Simulation summary

Compound & Space group & Method & Result \\
\hline
monoclinic C$_{16}$H$_{15}$BrN$_{2}$O$_{2}$ & No. 4 & r²SCAN+rVV10 & nearest neighbours (C–Br) 1.91 Å \\
tetragonal SnF$_{3}$ & No. 132 & r2SCAN meta-GGA & nearest neighbours (Sn–F) 1.98 Å \\